First-principles data

Task: estimate the DFT-r2SCAN result for MgIn6Ti(BO3)8 (R-3).
Answer: calculated energy gap 2.86 eV

Task: estimate the DFT-HSE06 result for MgSe (P42/mnm).
Answer: calculated energy gap 3.63 eV
In the lab, MgSe (zinc blende, F-43m) shows a band gap of 4.05 eV (300 K).

Q: What does DFT-HSE06 give for Co2K2PdSe4 (Fmmm)?
A: The calculated energy gap is 1.60 eV.

Task: estimate the DFT-HSE06 result for Ge2Li3Rh6Si (Immm).
Answer: calculated energy gap 0.00 eV

Q: What does DFT-HSE06 give for O2Si (I-43m)?
A: The calculated energy gap is 7.49 eV.
In experiments on O2Si (phase not stated), the band gap is 9.0 eV (indirect).

Task: estimate the DFT-HSE06 result for SSm2Te2 (Cmcm) (remark: 4f levels left out).
Answer: calculated energy gap 0.56 eV

Task: estimate the DFT-r2SCAN result for Co2FeSi (Cmcm).
Answer: calculated energy gap 0.00 eV

Task: estimate the PBE0 result for ordered ZnGe0.5Si0.5P2 (I-4) (lattice fixed to that of Zn2GeSiAs4).
Answer: calculated energy gap 2.43 eV

Q: What does r2SCAN+rVV10 give for Tl3TaSeS3 (R3m)?
A: The calculated energy gap is 2.47 eV.

Task: estimate the DFT-HSE06 result for AgMgGaTe3 (Cm).
Answer: calculated energy gap 1.01 eV

Task: estimate the DFT-r2SCAN result for ordered Ga0.2Al0.8P0.2Sb0.8 (R3m) (+3% biaxial strain parallel to (0001), zero out-of-plane strain).
Answer: calculated energy gap 0.37 eV

Q: What does DFT (LDA) give for Ga4AsSb3 (Pmm2)?
A: The calculated energy gap is 0.00 eV.
When GaAs0.25Sb0.75 (alloy, F-43m) is measured, the band gap is 0.68 eV (polycrystal, 300 K, optical).